Task: estimate the r²SCAN+rVV10 result for a random substitutional alloy of Hf0.15Mo0.85Se2 in No. 160.
Answer: mean Mo–Se NN distance 2.54 Å and mean Hf–Se NN distance 2.63 Å

Task: estimate the r²SCAN+D3(BJ) result for gamma-nitrogen (N) (under an applied pressure of 1 GPa).
Answer: lowest zone-center optical phonon frequency (negative if imaginary) 71.76 cm-1

Q: What does r2SCAN give for KPO3 in No. 62?
A: The principal EFG component Vzz at the K site is 2.21 ×10²¹ V/m², the EFG asymmetry (K) is 0.88, the magnitude of the K quadrupole coupling constant is 3.23 MHz, the highest-frequency K NQR line is 1.81 MHz, the principal EFG component Vzz at the P site is -8.44 ×10²¹ V/m² and the EFG asymmetry (P) is 0.58.

Task: estimate the r²SCAN+rVV10 result for C8H12Cl6CuN4S2 in No. 2.
Answer: formation energy -0.29 eV atom⁻¹